Crystal, Space group, Method, Remark, Result
Cr2O5, C2/c, r²SCAN+U, -, unit-cell volume (Z = 4) 350.3 Å³
KF4, P4/mbm, DFT-r2SCAN, -, conventional cell volume (Z = 4) 328.4 Å³
Ti3Co2RuSi3, "Amm2, orthorhombic", DFT-r2SCAN, -, cell volume 238.2 Å³; number of atoms in the cell 18
TaNbN2, "P-3m1, trigonal", PET-OMAD-S (machine-learned potential), -, unit-cell volume 83.52 Å³; number of formula units Z 2
BaAg2Si, "R3m, rhombohedral", r²SCAN+rVV10, -, cell volume V (hexagonal axes) 305.0 Å³; number of atoms in the cell 12
A15 triniobium aluminide, -, DFT-PBEsol, -, unit cell volume (8 atoms) 135.8 Å³
Ni3S, "C2/m, monoclinic", PET-OMAD-S (machine-learned potential), -, cell volume V (16 atoms) 182.6 Å³
Hg2ZnTe3, "P3m1, trigonal", DFT-r2SCAN, -, conventional cell volume (6 atoms) 198.7 Å³; volume per atom 33.12 Å³
Cs3RbNa2P2, "P3m1, trigonal", DFT-HSE06, doubtful: it relaxed to a cell whose proportions differ from the given one's by over 8%, conventional cell volume 323.3 Å³; number of atoms in the cell 8
TlRhNpSe3, Cmcm, r²SCAN+rVV10, -, unit cell volume 599.0 Å³; number of atoms in the cell 24; volume per atom 24.96 Å³
PbSb2Te4, R-3m, rev-vdW-DF2, -, "volume of the unit cell (hexagonal axes, 21 atoms) 697.6 Å³"
Yb2TlPb2, "Cmmm, orthorhombic", DFT-r2SCAN, -, cell volume (Z = 4) 562.0 Å³
BaCo2Ga3, "Cmcm, orthorhombic", DFT-r2SCAN, -, unit-cell volume (Z = 4) 431.0 Å³
La2TbAl6, "P6/mmm, hexagonal", BEEF-vdW, -, unit cell volume (9 atoms) 209.4 Å³; volume per atom 23.27 Å³
Na2Zn11Mo12O48, "P1, triclinic", r²SCAN+U, -, unit cell volume (Z = 1) 1054 Å³; volume per atom 14.44 Å³
Be5STe4, "R3m, rhombohedral", DFT-PBEsol, -, volume of the unit cell (hexagonal axes) 612.4 Å³; number of formula units Z 3; volume per atom 20.41 Å³
Ta7W, "Im-3m, cubic", MACE-MPA-0 (machine-learned potential), -, volume of the unit cell (Z = 2) 286.7 Å³
Co2Ru2GeSi, "P4mm, tetragonal", DFT-PBEsol, -, volume of the conventional unit cell 79.28 Å³; number of formula units Z 1
CsSrPuBr6, P-31c, r²SCAN+rVV10, -, volume of the unit cell (Z = 2) 761.0 Å³
HgAs2, "I4122, tetragonal", DFT-PBEsol, -, unit cell volume 303.4 Å³; number of atoms in the cell 12
TiOsP, "P-62m, hexagonal", DFT-r2SCAN, -, volume of the unit cell 124.5 Å³; number of formula units Z 3
rubidium germanium iodide, "Pna21, orthorhombic", r²SCAN+rVV10, -, cell volume V (20 atoms) 812.8 Å³; volume per atom 40.64 Å³
Mg5C, "R-3m, rhombohedral", r²SCAN+D3(BJ), -, volume of the conventional unit cell (hexagonal axes) 351.1 Å³; number of formula units Z 3
GaAlSb2, "P-4m2, tetragonal", PET-OMAD-S (machine-learned potential), -, cell volume V 115.3 Å³; number of formula units Z 1
Au2HfAl, "Fm-3m, cubic", "PET-OMat (a learned potential that was trained on PBE), at its own relaxed structure and not DFT's", -, unit-cell volume 288.6 Å³; number of atoms in the cell 16
Zn2InCr3S8, R-3m, DFT-r2SCAN, -, conventional cell volume (hexagonal axes) 788.8 Å³; number of atoms in the cell 42; volume per atom 18.78 Å³
Sc2IrO6, P321, DFT-r2SCAN, -, unit cell volume 315.4 Å³; number of atoms in the cell 27
ScGaAl2N4, "P2/m, monoclinic", PET-OMat-S (machine-learned potential), -, cell volume (8 atoms) 76.55 Å³
Lu4Te3SO3, "C2, monoclinic", MACE-MPA-0 (machine-learned potential), -, volume of the unit cell 462.6 Å³; number of formula units Z 2
iron(II) molybdate, "I41md, tetragonal", DFT-HSE06, -, cell volume (24 atoms) 259.4 Å³; volume per atom 10.81 Å³
ClF5, Cmc21, rev-vdW-DF2, doubtful: two programs disagree under rev-vdW-DF2, volume of the unit cell 350.1 Å³; number of atoms in the cell 24; volume per atom 14.59 Å³
CsNa5Bi2, P3m1, r²SCAN+rVV10, -, unit cell volume (8 atoms) 291.6 Å³